Calculations on GeSe [Pca21] with r2SCAN+D4 yield a total spin moment of 0.00 μB per formula unit.

With r²SCAN, we obtain for Co₄CuRu₂ [R3m] (remark: another spin order may be lower) a total spin moment of 8.74 μB per formula unit.

Calculations on GeLi₂Se₃ [Cc] with r2SCAN+rVV10 yield a total spin moment of 0.00 μB per formula unit.

With r2SCANh, we obtain for As₃LaLi₆ [R3m] a total spin moment of 0.00 μB per formula unit.

Calculations on MoP [F4̄3m] with PBE (remark: another spin order may be lower) yield a total spin moment of 0.93 μB per formula unit.

Calculations on GaO₆PdRh [P4₂nm] with r²SCAN yield a total spin moment of 0.00 μB per formula unit.

Calculations on O₈S₂V [C2/m] with r2SCAN+U+rVV10 yield a total spin moment of 1.00 μB per formula unit.

Calculations on Ge₉Sn [P2/c] with r2SCAN+rVV10 yield a total spin moment of 0.00 μB per formula unit.

Calculations on InNiRhZr [F4̄3m] with r²SCAN yield a total spin moment of 0.00 μB per formula unit.

With r²SCAN, we obtain for AlGe₅NiY₂ [Amm2] a total spin moment of 0.00 μB per formula unit.

Calculations on IrLaO₅ [P1̄] with r²SCAN (remark: the magnetic order is undecided) yield a total spin moment of 0.00 μB per formula unit.

With HSE06+D3(BJ), we obtain for TiVMoSnS8 [P2/m] (remark: another spin order may be lower) a total spin moment of 3.01 μB per formula unit.

Calculations on Cl₆TiV₂ [C2/c] with r2SCAN+rVV10 yield a total spin moment of 0.00 μB per formula unit.

Calculations on Hf₂MgN₄Zn [R3m] with r²SCAN yield a total spin moment of 0.00 μB per formula unit.

Calculations on VH2P3O10 [P21/c] with r2SCAN+U yield a total spin moment of 2.00 μB per formula unit.

With r²SCAN, we obtain for CoLaSi₂ [Cmcm] (remark: other calculations of this phase find no net moment) a total spin moment of 0.73 μB per formula unit.